RuRh5Pt2 (I4/mmm)
functional: r²SCAN
interband part of Im ε(ω) at a photon energy of 0.5 eV: 269
interband part of Im ε(ω) at a photon energy of 0.75 eV: 130
interband part of Im ε(ω) at a photon energy of 1 eV: 79
interband part of Im ε(ω) at a photon energy of 1.25 eV: 55
interband part of Im ε(ω) at a photon energy of 1.5 eV: 45
interband part of Im ε(ω) at a photon energy of 2 eV: 31

AsNb3 (P42/n)
functional: r²SCAN
interband part of Im ε(ω) at a photon energy of 3 eV: 18
interband part of Im ε(ω) at a photon energy of 5 eV: 12

GePt9Sn2 (P4/mmm)
functional: r²SCAN
interband part of Im ε(ω) at a photon energy of 3 eV: 21
interband part of Im ε(ω) at a photon energy of 5 eV: 9.3

Ta3WMo (C2/m)
functional: r²SCAN
interband part of Im ε(ω) at a photon energy of 3 eV: 19
interband part of Im ε(ω) at a photon energy of 5 eV: 18